Calculated properties

* CoMnCr2O6 in R3: r2SCAN+U and HSE06 (remark: signs depend on the cell's orientation) piezoelectric charge constant (d11) 1.1 pC/N, piezoelectric charge constant (d14) 1.5 pC/N, piezoelectric charge constant (d15) 1.5 pC/N, piezoelectric charge constant (d22) 0.2 pC/N, piezoelectric charge constant (d31) 0.6 pC/N, piezoelectric charge constant (d33) -0.5 pC/N
* Ba4As2S in I-42d, tetragonal: r2SCAN+rVV10 and r2SCAN (remark: signs depend on the cell's orientation) piezoelectric charge constant (d14) 0.6 pC/N, piezoelectric charge constant (d36) 15.7 pC/N
* HgZnSe2 in Pna21: r2SCAN+rVV10 and r2SCAN (remark: signs depend on the cell's orientation) piezoelectric charge constant (d15) 10.4 pC/N, piezoelectric charge constant (d24) 9.7 pC/N, piezoelectric charge constant (d31) 3.2 pC/N, piezoelectric charge constant (d32) 3.4 pC/N, piezoelectric charge constant (d33) -5.2 pC/N
* ZnCl2 in I-42d: r2SCAN+rVV10 and r2SCAN (remark: signs depend on the cell's orientation) piezoelectric charge constant (d14) 8.1 pC/N, piezoelectric charge constant (d36) 21.1 pC/N
* BaAlRuO6 in P312, trigonal: r2SCAN and HSE06 (remark: signs depend on the cell's orientation) piezoelectric charge constant (d14) -2.0 pC/N, piezoelectric charge constant (d22) 1.9 pC/N